First-principles data

At the r2SCAN+U level, MgNiF$_5$ (magnesium nickel fluoride) (C2/c, no. 15) shows a conventional cell volume of 322.0 Å³ and a number of formula units Z of 4.
At the DFT-LDA level, ScZnAlO$_4$ (scandium zinc aluminum oxide) (R3m, no. 160) shows a volume of the unit cell (hexagonal axes, Z = 3) of 219.6 Å³.
According to r2SCAN+rVV10, Ca$_2$CoCuO$_4$ (calcium cobalt copper oxide) (Cmmm, no. 65) (remark: doubtful) has a conventional cell volume (Z = 2) of 188.2 Å³ and a volume per atom of 11.76 Å³.
According to rev-vdW-DF2, As$_4$Te$_3$ (C2/m, no. 12) has a unit-cell volume (Z = 2) of 363.6 Å³.
According to DFT (PBEsol), Zn4Si3GeO12 (P-1) has a unit-cell volume (20 atoms) of 171.5 Å³.
According to RPBE, BeZn$_3$S$_3$Se (R3m, no. 160) has a unit cell volume (hexagonal axes) of 492.9 Å³ and a number of formula units Z of 3.
At the MACE-MPA-0 (machine-learned potential) level, intermetallic Sr$_2$Pt$_2$Ga (C2/m, no. 12) shows a cell volume of 241.2 Å³ and a number of formula units Z of 2.
According to r2SCAN meta-GGA, LiPrSi$_2$O$_6$ (C2/c, no. 15) has a volume of the conventional unit cell (40 atoms) of 462.8 Å³.
At the r2SCAN meta-GGA level, Al$_2$SiO$_5$ (Cmcm, no. 63) shows a unit cell volume (Z = 4) of 294.3 Å³.
At the GAM level, intermetallic FeNi$_2$W (P4/mmm, no. 123) shows a unit-cell volume (Z = 1) of 46.86 Å³ and a volume per atom of 11.72 Å³.
At the DFT (PBEsol) level, MnCr2S4 (P-1) shows a unit cell volume of 109.8 Å³, a number of atoms in the cell of 7 and a volume per atom of 15.68 Å³.
At the DFT (PBEsol) level, CuAgCdGeS2Se2 (C2) shows a unit cell volume (Z = 2) of 358.5 Å³.
According to r2SCAN meta-GGA, Bi$_2$GeO$_5$ (Cmc2$_1$, no. 36) has a volume of the unit cell (Z = 4) of 469.1 Å³.
According to r2SCAN+D3(BJ), Sr$_2$ScSbO$_6$ (I4/m, no. 87) has a unit-cell volume (Z = 2) of 257.9 Å³.
According to AM05, ScAuSi (P-6m2) has a unit cell volume (Z = 2) of 103.0 Å³.
At the DFT (PBE) level, VTaC$_2$ (vanadium tantalum carbide) (P4/mmm, no. 123) shows a cell volume (4 atoms) of 41.05 Å³.
At the PET-OMAD-S (machine-learned potential) level, intermetallic Li$_3$Pb (Fm$\bar{3}$m, no. 225) shows a cell volume of 289.4 Å³ and a number of atoms in the cell of 16.
At the HSE06 hybrid DFT level, LiCu$_2$TaSeS$_3$ (C2, no. 5) shows a volume of the unit cell (32 atoms) of 769.7 Å³ and a volume per atom of 24.05 Å³.
According to MACE-MPA-0 (machine-learned potential), WTiSi$_2$ (tungsten titanium silicide) (Imm2, no. 44) has a unit cell volume (8 atoms) of 116.1 Å³ and a volume per atom of 14.51 Å³.
At the r2SCAN meta-GGA level, KBaVO$_4$ (potassium barium vanadium oxide) (Pnma, no. 62) shows a volume of the unit cell of 475.4 Å³ and a number of atoms in the cell of 28.
According to r2SCAN meta-GGA, Au2Ga3Al (P4/mmm) has a unit-cell volume (24 atoms) of 446.6 Å³ and a volume per atom of 18.61 Å³.
According to HISS+SOC, Ti$_6$CSb (R$\bar{3}$, no. 148) has a unit cell volume (hexagonal axes) of 380.3 Å³ and a number of atoms in the cell of 24.
According to HSE06 hybrid DFT, zinc-blende SiGe (F-43m) has a unit cell volume of 171.1 Å³, a number of formula units Z of 4 and a volume per atom of 21.38 Å³.
According to DFT (PBEsol), Nb4V2Mo3 (P-3m1) has a volume of the unit cell of 141.4 Å³ and a number of atoms in the cell of 9.